DFT results

## FeCuZn6 (P4/mmm, No. 123)
r2SCAN results
mean Bader charge on iron atoms: 0.10 e
mean Bader charge on copper atoms: -0.16 e
mean Bader charge on zinc atoms: 0.01 e

## ordered Ta2Se0.5S0.5 (P4mm, No. 99)
r2SCAN+rVV10 results
mean Bader charge on tantalum atoms: 0.54 e
mean Bader charge on selenium atoms: -0.96 e
mean Bader charge on sulfur atoms: -1.19 e

## CaAgAs (P-62m, No. 189)
r2SCAN results
mean Bader charge on calcium atoms: 1.41 e
mean Bader charge on silver atoms: -0.14 e
mean Bader charge on arsenic atoms: -1.27 e

## Ba2Ag5Ga5 (Amm2, No. 38)
r2SCAN results
mean Bader charge on barium atoms: 1.26 e
mean Bader charge on silver atoms: -0.48 e
mean Bader charge on gallium atoms: -0.02 e

## Sr2WO5 (Pnma, No. 62)
r2SCAN results
mean Bader charge on strontium atoms: 1.65 e
mean Bader charge on tungsten atoms: 3.09 e
mean Bader charge on oxygen atoms: -1.28 e

## SrMgIn (C2/m)
r2SCAN results
mean Bader charge on strontium atoms: 1.30 e
mean Bader charge on magnesium atoms: 0.67 e
mean Bader charge on indium atoms: -1.97 e

## Mg2Zr2Zn15 (R-3m)
r2SCAN results
mean Bader charge on magnesium atoms: 1.52 e
mean Bader charge on zirconium atoms: 1.34 e
mean Bader charge on zinc atoms: -0.38 e

## Ag3RuO3F3 (R3)
r2SCAN results
mean Bader charge on silver atoms: 0.85 e
mean Bader charge on ruthenium atoms: 2.20 e
mean Bader charge on oxygen atoms: -0.86 e
mean Bader charge on fluorine atoms: -0.72 e

## C30H44P2PtS2 (P-1, No. 2)
r2SCAN+rVV10 results
mean Bader charge on platinum atoms: 0.19 e
mean Bader charge on phosphorus atoms: 1.92 e
mean Bader charge on sulfur atoms: 0.08 e

## La2GaSn (P21/m)
r2SCAN results
mean Bader charge on lanthanum atoms: 1.29 e
mean Bader charge on gallium atoms: -1.19 e
mean Bader charge on tin atoms: -1.38 e

## (H3O)2UF6 (C2/m, No. 12)
r2SCAN+rVV10 results
mean Bader charge on uranium atoms: 2.84 e
mean Bader charge on oxygen atoms: -1.27 e
mean Bader charge on hydrogen atoms: 0.70 e
mean Bader charge on fluorine atoms: -0.74 e

## Cr2MnSnN (P4/mmm)
r2SCAN results
mean Bader charge on chromium atoms: 0.85 e
mean Bader charge on manganese atoms: 0.82 e
mean Bader charge on tin atoms: -0.80 e
mean Bader charge on nitrogen atoms: -1.71 e